Calculated properties

TiNiGeSi (Pmn21) was studied in PBEsol, where its volume equals 13 Å³/atom. Within r2SCAN, KLaHfO4 (P4/nmm) is found to have a volume of 16 Å³/atom.